At the PBEsol level, BaCu₂O₂ (I4₁/amd, #141) shows an electron effective mass m* of 0.33 m_e.

According to r2SCAN, V₅WRu₄ (P4/mmm, #123) has a R at λ = 450 nm of 62 %, a R at λ = 550 nm of 60 %, a R at λ = 633 nm of 60 % and a R at λ = 650 nm of 60 %.

According to r2SCAN, Nb2CoP (P21/m) has an intraband plasma frequency of 3.13 eV, a Fermi-surface rms average of vF of 3.21 ×10⁵ m/s, a λ × ρ0 of 17.1 ×10⁻¹⁶ Ω m², a minimum plasma frequency of 2.56 eV, a largest intraband plasma frequency of 3.90 eV and an electrical resistivity times electron mean free path (ρ·λ) for transport along the best axis of 11.3 ×10⁻¹⁶ Ω m².

At the r2SCAN level, Ti₇TaN₈ (Fm-3m, #225) shows a ħω_max of 78 meV.

According to r2SCAN+rVV10, zirconium phosphite (Zr(HPO₃)₂) (P-3, #147) has a Zr-projected ⟨ωph⟩ of 228 1/cm, a H-projected ⟨ωph⟩ of 1469 1/cm, a P-projected ⟨ωph⟩ of 601 1/cm and an O-projected ⟨ωph⟩ of 477 1/cm.

At the HSE06 level, RbNaRuO₄ (P2₁/m, #11) shows a computed direct gap Eg^dir of 2.64 eV.

According to r2SCAN, AgInGeSe₂S₂ (C2, #5) has a B0 of 32 GPa.

At the r2SCAN level, TaRhAl₂ (P4/mmm, #123) shows a DOS(EF) (with SOC) of 0.29 per eV per atom and an E_coh (SOC) of 5.71 eV per atom.

According to r2SCAN, LaIn₄ (Imma, #74) has an In 5p electron count per atom (filled states) of 1.9 and an indium 5p band centre (filled states only, Fermi level at zero) of -2.99 eV.

According to r2SCAN+rVV10, SrCaPu2Te4 (P2/m) has a magnetic moment per atom of 0.0 μB/atom.

At the r2SCAN level, Zr6PtBi (Pm-3) (remark: metallic, and in good metals electrons carry most of the heat) shows a ratio of bulk to shear moduli (K/G) of 2.08, a longitudinal sound velocity vL of 4.60 km/s, a transverse speed of sound of 2.49 km/s, a Debye velocity of 2.78 km/s, a θD of 298 K and a minimum lattice thermal conductivity of 0.69 W m-1 K-1.

According to r2SCAN, Ca₇Sb₃O₂ (I4/mmm, #139) has a partial DOS of Ca 3d states at EF per eV and Ca atom of 0.43, a partial DOS of Sb 5s states at EF per eV and Sb atom of 0.003, a partial DOS of Sb 5p states at EF per eV and Sb atom of 0.045 and a partial DOS of O 2p states at EF per eV and O atom of 0.016.

According to r2SCAN, BiCuPtS3 (P212121) (remark: signs depend on the cell's orientation) has a piezoelectric coefficient e14 of -0.19 C/m², a piezoelectric coefficient e25 of 0.11 C/m² and a piezoelectric coefficient e36 of 0.07 C/m².

At the r2SCAN+rVV10 level, Cs2BaThS4 (P2/m) shows an effective electron mass in the b direction of 0.45 m_e, a conduction-band effective mass along the [101] axis of 0.54 m_e and an effective electron mass at 4° to the [10−1] direction of 1.7 m_e.

At the r2SCAN + spin-orbit coupling level, CrRuF₆ (R-3, #148) shows a MAE/V of -2.31 MJ/m³, a MAE of -0.69 meV per magnetic atom and a spin contribution to the magnetization of 0.24 T.

According to PBEsol, TiSiC₂ (11-20) (R3m, #160) (6.3 Å thick layer) (remark: doubtful: the cells may differ in a second way, such as a distortion that only some of them made, so their differences needn't come from the stated change) has a surface energy γ of 1.9 J/m2.